Simulation summary

We ran r²SCAN on CO7Sc2Si (P-1, triclinic) and found that its electron effective mass along an axis tilted 18 degrees from [111] is 2.8 m_0, its electron effective mass along an axis tilted 16 degrees from [1−1−1] is 4.4 m_0 and its electron effective mass along an axis tilted 7 degrees from [11−1] is 16 m_0. When Ga2Te3 (P2_1/c, monoclinic) is calculated with r2SCAN+rVV10, the effective electron mass at 11° to the c direction is 0.86 m_0, the electron effective mass at 11° from the normal to the bc plane is 0.92 m_0 and the electron effective mass along [010] is 1.5 m_0. When Ga2Te3 (α, cubic, F-43m) is measured, the electron mass is 0.39 m_e.